First-principles data

| Formula | Symmetry | Functional | Remark | Result |
|---|---|---|---|---|
| LaPdCu4 | No. 65 | DFT-PBEsol | - | conventional cell volume 186.6 Å³; number of atoms in the cell 12 |
| ScBC5 | No. 26 | DFT-PBE | - | conventional cell volume (Z = 2) 127.3 Å³ |
| Ni2InSn3 | P42/mcm | PET-OMat-S (machine-learned potential) | - | conventional cell volume 245.1 Å³; number of atoms in the cell 12; volume per atom 20.42 Å³ |
| CuNi2Sn | P4/mmm | DFT (r2SCAN) | - | conventional cell volume 51.78 Å³; number of formula units Z 1 |
| ThSnF6 | P21 | r2SCAN+rVV10 | - | conventional cell volume 223.8 Å³; number of atoms in the cell 16 |
| Mg5Hg2O7 | No. 166 | DFT-PBEsol | - | conventional cell volume (hexagonal axes) 449.8 Å³; number of atoms in the cell 42 |
| Ba2FeScO6 | No. 186 | r2SCAN+U | - | conventional cell volume (Z = 2) 275.8 Å³ |
| manganese mononitride (MnN) | No. 87 | DFT (r2SCAN) | - | conventional cell volume (16 atoms) 168.9 Å³; volume per atom 10.56 Å³ |
| MnVO3 | R3c | SevenNet-l3i5 (machine-learned potential) | - | conventional cell volume (hexagonal axes) 324.1 Å³; number of formula units Z 6 |
| TaNbC2 | No. 166 | DFT (r2SCAN) | - | conventional cell volume (hexagonal axes, 12 atoms) 134.2 Å³ |
| SrPd2Ge | P63/mmc | DFT (r2SCAN) | - | conventional cell volume 174.2 Å³; number of formula units Z 2; volume per atom 21.78 Å³ |
| RbTi4O3N2 | No. 166 | r2SCAN+rVV10 | - | conventional cell volume (hexagonal axes, Z = 3) 327.0 Å³ |
| Tl3YNp2Se6 | No. 12 | r2SCAN+rVV10 | - | conventional cell volume 709.7 Å³; number of atoms in the cell 24 |
| Ba2MgSb2 | No. 59 | DFT (r2SCAN) | - | conventional cell volume (Z = 2) 385.7 Å³; volume per atom 38.57 Å³ |
| Ti3Si2 | No. 127 | hybrid DFT (HSE06) | - | conventional cell volume 149.5 Å³; number of atoms in the cell 10 |
| MgInI3 | R-3 | HSE06+D3 | - | conventional cell volume (hexagonal axes, Z = 6) 1113 Å³; volume per atom 37.11 Å³ |
| Li2RaSiSe4 | No. 121 | sX-LDA | - | conventional cell volume (Z = 2) 393.5 Å³ |
| LiCa3OsO6 | No. 167 | PBE+D3 | - | conventional cell volume (hexagonal axes, Z = 6) 791.3 Å³ |
| Ni3Ga | I4/mmm | HISS | - | conventional cell volume (Z = 2) 87.45 Å³ |
| Rh2AuGe | Fm-3m | SevenNet-0 (machine-learned potential) | - | conventional cell volume 244.8 Å³; number of atoms in the cell 16 |
| YHg | Pm-3m | optB88-vdW | - | conventional cell volume (2 atoms) 51.48 Å³; volume per atom 25.74 Å³ |
| SnSiO4 | No. 30 | SevenNet-0 (machine-learned potential) | doubtful: it relaxed to a cell whose proportions differ from the given one's by over 8% | conventional cell volume 128.0 Å³; number of atoms in the cell 12 |
| HfZr3Ti3Ga | P3m1 | DFT-PBEsol | - | conventional cell volume 305.7 Å³; number of formula units Z 2 |
| PrNi9Tl2 | R-3m | DFT-PBE | - | conventional cell volume (hexagonal axes, Z = 3) 517.3 Å³ |
| InPTe | No. 12 | optB88-vdW | - | conventional cell volume (Z = 4) 363.5 Å³ |
| Mn2O(AsO4) | No. 15 | DFT (r2SCAN) | - | conventional cell volume 393.3 Å³; number of atoms in the cell 32 |
| cubic perovskite rubidium lead trichloride | - | DFT (r2SCAN) | - | conventional cell volume 180.7 Å³; number of formula units Z 1; volume per atom 36.14 Å³ |
| Al3Ga2P5 | I-4m2 | DFT (LDA) | - | conventional cell volume 397.9 Å³; number of formula units Z 2; volume per atom 19.90 Å³ |
| Na3AlAs2 | No. 72 | DFT (r2SCAN) | - | conventional cell volume (Z = 4) 578.2 Å³ |
| ZrTa2MoSi2 | No. 8 | r2SCAN+SOC | - | conventional cell volume (12 atoms) 195.4 Å³ |
| HfSn3O8 | No. 3 | DFT (r2SCAN) | - | conventional cell volume (Z = 1) 143.8 Å³ |
| Cd4SSe2Te | No. 123 | DFT (r2SCAN) | - | conventional cell volume 189.9 Å³; number of formula units Z 1 |